formula & symmetry & theory & unit cell volume [Å³] & number of atoms in the cell & volume per atom [Å³] \\
\hline
Cu2PoO4 & No. 88 & r2SCAN+U+rVV10 & 312.5 & 28 & 11.16 \\